Calculated properties

Zr3Sb [I-4], (110) slab | r2SCAN meta-GGA | specific surface energy: 1.4 J/m2
KAg3Cd2 [Cmcm] | r2SCAN meta-GGA | calculated bandgap energy: 0.0 eV
Sr2Pd5Si3 [Ibam] | r2SCAN meta-GGA | color coordinate L*: 82 | a*: 1 | b* coordinate in CIELAB colour space: 13 | CIELAB chroma: 13
Ag3SnP7 [P21/m], (010) slab, top layer AgSnP, then Ag, from the bulk band edges | HSE06 hybrid DFT | surface ionization energy: 4.7 eV
YMg2Sn2 [P4/mmm] | r2SCAN meta-GGA | optical absorption per unit volume of a small spherical particle in water between 400 and 700 nm: 17 μm²/μm³ | optical absorption per unit volume of a small spherical particle in water between 700 and 1350 nm: 5.6 μm²/μm³
Pb3CdSSe3 [Cm], (010) slab, film thickness 6.3 Å | HSE06 hybrid DFT | surface ionization energy: 5.0 eV
Zr4CS5 [C2/m] | r2SCAN meta-GGA | V/N: 19 A^3/atom
Tl4PuSe4 [C2/m] | r2SCAN+rVV10 | unsigned on-site spin magnetic moment (Pu, w/ SOC): 4.03 μB | total ms (with SOC): 3.89 μB per formula unit
SrAg2F11 [I4/mcm] | HSE06 hybrid DFT | calculated smallest direct band-gap energy Eg,dir: 1.79 eV
Li4NiSi2O7 [P1] | r2SCAN+U | effective mass mn* for electrons 9° away from [110]: 23 m_0 | effective mass mn* for electrons 14° away from [1−11]: 34 m_0
AgRu(SO4)2 [C2/m] | r2SCAN meta-GGA | distance between the nearest sulfur and oxygen atoms: 1.44 Å | distance between the nearest ruthenium and oxygen atoms: 2.04 Å | distance between the nearest silver and oxygen atoms: 2.42 Å
Ta4Nb3Rh [P4/mmm] | r2SCAN meta-GGA | DOS at EF with SOC: 1.02 per eV per atom | binding energy per atom relative to free atoms (SOC included): 6.95 eV/atom
D022 VNi3 [I4/mmm], +2.25% shear strain between [100] and [001] | DFT (PBEsol) | softest optical mode frequency at q = 0 (negative if unstable): 209.9 cm^-1
VCo3Pd2 [P-62m], (10-13) surface | r2SCAN meta-GGA | specific surface energy: 2.0 J/m2
BaCaPd4Sn2 [P-6m2] | r2SCAN meta-GGA | ħω_p (intraband, unscreened): 5.23 eV | unscreened plasma energy (minimum over polarisation directions): 1.79 eV | position of the lowest plasmon resonance: 10.74 eV | Q_LSP (−ε′/ε″) at 633 nm: 0.49 | αs (opaque sample): 38 % | daylight transmittance of a 10 nm film: 52 %
YPt4ZnAl2 [R-3m] | r2SCAN meta-GGA | DOS at the Fermi level: 0.31 per eV per atom
Ca6SnSe2S6 [Fm-3m] | DFT (PBEsol) | calculated minimum direct energy gap: 1.048 eV
kesterite-type Ag2ZnGeSe4 | r2SCAN with spin–orbit coupling (remark: The undoped crystal's own electrons and holes change the coefficient by 10 μV/K or more up to 10¹⁹ per cm³ at 900 K, and the second set's often at heavier doping and lower temperature too. Those values, of which some even have their sign reversed, hang on the gap, and on giving electrons and holes the same relaxation time. r2SCAN usually makes a gap too narrow. HSE06 gives these bands a gap of 1.23 eV) | ni(600 K): 2.7e+16 cm⁻³ | ni(900 K): 5.3e+17 cm⁻³
ZnInGaO4 [R3m], substitutional Ti on the In site (TiIn) | HSE06 hybrid DFT (remark: further charges may be stable) | (+1/0) donor level above the valence band: 3.00 eV | (+1/0) donor level below the conduction band: 0.03 eV
HfAuZn2 [Cmcm] | r2SCAN meta-GGA | C11: 208 GPa | C12: 115 GPa | C13: 123 GPa | C22: 231 GPa | C23: 91.8 GPa | C33: 160 GPa
Fr2TlCoF6 [Immm] | r2SCAN+U | net magnetization: 0.0 μB/atom
Sr2SmSbO6 [P21/c], T = 300 K | r2SCAN meta-GGA | Λ_median of heat-carrying phonons: 25 nm | median group speed of heat-conducting phonon modes: 2.9 km s⁻¹ | thermal-conductivity-weighted median phonon lifetime: 7.6 ps
TlAlO3 [P63/mmc], temperature: 300, bands: hse06, carriers: electrons, doping: 19 | perturbation theory (r2SCAN) | AMSET input high-frequency relative permittivity: 4.6
C16H14CdN6S4 [P-1] | r2SCAN+rVV10 | C45: -1.8 GPa | C46: 5.3 GPa | C56: 2.3 GPa
SmHoO2Se [P21/m] | r2SCAN shifted to the HSE06 gap | static index of refraction (electronic only): 2.22 | high-frequency relative permittivity: 4.94 | refractive index at a wavelength of 589 nm: 2.31 | Δn(λ → ∞): 0.125 | double refraction for 589 nm light: 0.154 | Abbe's number: 20
SrSc2Si3O10 [P21/m], T = 600 K | r2SCAN meta-GGA | cutoff frequency for 50% of the phonon heat transport: 72 cm^-1 | cutoff frequency for 90% of the phonon heat transport: 318 cm^-1
HfSbS [C2/m] | r2SCAN meta-GGA | C11: 144 GPa | C12: 54.6 GPa | C13: 9.8 GPa | C22: 69.0 GPa | C23: 35.4 GPa | C33: 40.6 GPa
GaAl3N4 [Cm] | HSE06 hybrid DFT | V/N: 11 A^3/atom
CaS [P63/mmc] | r2SCAN meta-GGA | unsigned quadrupole coupling constant (QCC) of S: 1.98 MHz | position of the highest-frequency peak in the sulfur NQR spectrum: 0.991 MHz
C12H13NO2 [P21] | r2SCAN+rVV10 | bulk elastic modulus: 10 GPa
BaCaMgBr6 [P-31c] | r2SCAN+rVV10 | mn* parallel to the (001) plane: 0.40 m_0 | electron effective mass along c: 0.45 m_0
ZnCdS2 [P-4m2] | mBEEF | alloy formation enthalpy from the F-43m parent compounds ZnS and CdS: 20.30 meV/atom